At the DFT (r2SCAN) level, Ta2Se2S (P21/m) shows an elastic stiffness C44 of 68.6 GPa, an elastic stiffness C55 of 56.2 GPa, an elastic stiffness C66 of 47.1 GPa, an elastic stiffness C15 of 13.9 GPa, an elastic stiffness C25 of 11.0 GPa and an elastic stiffness C35 of 23.7 GPa.
According to DFT (r2SCAN), monoclinic Ba₃Ag₂Sn₂ (C2/m) has an elastic stiffness C46 of 1.0 GPa.
According to DFT (r2SCAN), BaInAlF6 (P3m1) has an elastic stiffness C11 of 90.4 GPa, an elastic stiffness C12 of 52.1 GPa, an elastic stiffness C13 of 30.3 GPa, an elastic stiffness C33 of 55.7 GPa, an elastic stiffness C44 of 19.4 GPa and an elastic stiffness C14 of -1.6 GPa.
According to DFT (r2SCAN), tetragonal SrCa₁₄Mg (P4/mmm) has an elastic stiffness C11 of 34.8 GPa, an elastic stiffness C12 of 2.1 GPa, an elastic stiffness C13 of 15.9 GPa, an elastic stiffness C33 of 20.3 GPa, an elastic stiffness C44 of 17.8 GPa and an elastic stiffness C66 of 4.7 GPa.
According to DFT (r2SCAN), hexagonal CeCo₃B₂ (P6/mmm) has an elastic stiffness C11 of 376 GPa, an elastic stiffness C12 of 102 GPa, an elastic stiffness C13 of 142 GPa, an elastic stiffness C33 of 303 GPa and an elastic stiffness C44 of 138 GPa.
At the r²SCAN+rVV10 level, hexagonal Ca₆SiBi₂ (P-62m) shows an elastic stiffness C11 of 68.9 GPa, an elastic stiffness C12 of 27.5 GPa, an elastic stiffness C13 of 19.3 GPa, an elastic stiffness C33 of 68.3 GPa and an elastic stiffness C44 of 30.6 GPa.
According to r²SCAN+U, hexagonal CaNiO₃ (P6₃/mmc) (remark: elastically unstable) has an elastic stiffness C11 of 206 GPa, an elastic stiffness C12 of 71.5 GPa, an elastic stiffness C13 of 50.1 GPa, an elastic stiffness C33 of 294 GPa and an elastic stiffness C44 of -47.7 GPa.
At the r²SCAN+rVV10 level, monoclinic MnGeS₃ (P2₁/c) shows an elastic stiffness C11 of 24.6 GPa, an elastic stiffness C12 of 13.2 GPa, an elastic stiffness C13 of 12.3 GPa, an elastic stiffness C22 of 17.9 GPa, an elastic stiffness C23 of 8.3 GPa and an elastic stiffness C33 of 110 GPa.
At the DFT (r2SCAN) level, orthorhombic Fe₂Pd₃Pt (Cmcm) (remark: elastically unstable) shows an elastic stiffness C11 of 229 GPa, an elastic stiffness C12 of 182 GPa, an elastic stiffness C13 of 126 GPa, an elastic stiffness C22 of 305 GPa, an elastic stiffness C23 of 128 GPa and an elastic stiffness C33 of 302 GPa.
At the r²SCAN+U level, rhombohedral NiFe(BO₃)₂ (R-3) shows an elastic stiffness C11 of 340 GPa, an elastic stiffness C12 of 147 GPa, an elastic stiffness C13 of 87.4 GPa, an elastic stiffness C33 of 219 GPa, an elastic stiffness C44 of 70.4 GPa and an elastic stiffness C14 of 11.6 GPa.
According to DFT (r2SCAN), TiO2 (C2/m) has an elastic stiffness C44 of 77.2 GPa, an elastic stiffness C55 of 30.9 GPa, an elastic stiffness C66 of 123 GPa, an elastic stiffness C15 of -25.7 GPa, an elastic stiffness C25 of -16.3 GPa and an elastic stiffness C35 of 3.5 GPa.
At the r²SCAN+rVV10 level, triclinic C₁₈H₂₀N₄O₈ (P-1) shows an elastic stiffness C44 of 5.2 GPa, an elastic stiffness C55 of 10.6 GPa, an elastic stiffness C66 of 7.0 GPa, an elastic stiffness C14 of 3.7 GPa, an elastic stiffness C15 of -0.2 GPa and an elastic stiffness C16 of -1.8 GPa.
According to DFT (r2SCAN), monoclinic Ba₂CuIn₃ (Cm) has an elastic stiffness C44 of 25.2 GPa, an elastic stiffness C55 of 11.6 GPa, an elastic stiffness C66 of 15.6 GPa, an elastic stiffness C15 of -7.8 GPa, an elastic stiffness C25 of 5.5 GPa and an elastic stiffness C35 of -9.7 GPa.
According to r²SCAN+U, Rb2NaMn3F12 (P-1) has an elastic stiffness C24 of -0.7 GPa, an elastic stiffness C25 of -4.4 GPa, an elastic stiffness C26 of -2.1 GPa, an elastic stiffness C34 of -0.6 GPa, an elastic stiffness C35 of -5.8 GPa and an elastic stiffness C36 of -0.3 GPa.
According to DFT (r2SCAN), cubic TiMnCo₄ (F-43m) has an elastic stiffness C11 of 212 GPa, an elastic stiffness C12 of 154 GPa and an elastic stiffness C44 of 82.0 GPa.
According to r²SCAN+rVV10, monoclinic Ag₂P₂O₅F₂ (C2/c) has an elastic stiffness C11 of 68.6 GPa, an elastic stiffness C12 of 27.0 GPa, an elastic stiffness C13 of 46.5 GPa, an elastic stiffness C22 of 40.1 GPa, an elastic stiffness C23 of 33.5 GPa and an elastic stiffness C33 of 86.6 GPa.
According to DFT (r2SCAN), rhombohedral K₂Sn(NH₂)₆ (R-3) has an elastic stiffness C15 of -4.5 GPa.
According to DFT (r2SCAN), orthorhombic AlCrS₃ (Pnma) has an elastic stiffness C11 of 58.4 GPa, an elastic stiffness C12 of 21.7 GPa, an elastic stiffness C13 of 37.9 GPa, an elastic stiffness C22 of 133 GPa, an elastic stiffness C23 of 15.8 GPa and an elastic stiffness C33 of 67.5 GPa.
According to DFT (r2SCAN), monoclinic Ba₃ZnIrO₆ (C2/c) has an elastic stiffness C44 of 19.3 GPa, an elastic stiffness C55 of 65.6 GPa, an elastic stiffness C66 of 30.2 GPa, an elastic stiffness C15 of 13.6 GPa, an elastic stiffness C25 of -10.4 GPa and an elastic stiffness C35 of -0.2 GPa.
At the r²SCAN+U level, tetragonal K₂FeP₂O₇ (P-42₁m) shows an elastic stiffness C11 of 106 GPa, an elastic stiffness C12 of 50.4 GPa, an elastic stiffness C13 of 28.7 GPa, an elastic stiffness C33 of 60.5 GPa, an elastic stiffness C44 of 20.8 GPa and an elastic stiffness C66 of 31.9 GPa.
According to DFT (r2SCAN), tetragonal PtCu₄Au₃ (I4/mmm) has an elastic stiffness C11 of 234 GPa, an elastic stiffness C12 of 142 GPa, an elastic stiffness C13 of 153 GPa, an elastic stiffness C33 of 189 GPa, an elastic stiffness C44 of 73.6 GPa and an elastic stiffness C66 of 62.3 GPa.
According to DFT (r2SCAN), tetragonal Ca₂MgAu₄Ga₃ (P-4m2) has an elastic stiffness C11 of 90.5 GPa, an elastic stiffness C12 of 61.5 GPa, an elastic stiffness C13 of 73.1 GPa, an elastic stiffness C33 of 113 GPa, an elastic stiffness C44 of 23.2 GPa and an elastic stiffness C66 of 21.5 GPa.
According to DFT (r2SCAN), orthorhombic HfTi₂B₄ (Immm) has an elastic stiffness C11 of 585 GPa, an elastic stiffness C12 of 101 GPa, an elastic stiffness C13 of 54.6 GPa, an elastic stiffness C22 of 445 GPa, an elastic stiffness C23 of 113 GPa and an elastic stiffness C33 of 514 GPa.
At the DFT (r2SCAN) level, tetragonal La₃Co₂B₂N₃ (I4/mmm) shows an elastic stiffness C11 of 241 GPa, an elastic stiffness C12 of 134 GPa, an elastic stiffness C13 of 108 GPa, an elastic stiffness C33 of 268 GPa, an elastic stiffness C44 of 70.7 GPa and an elastic stiffness C66 of 106 GPa.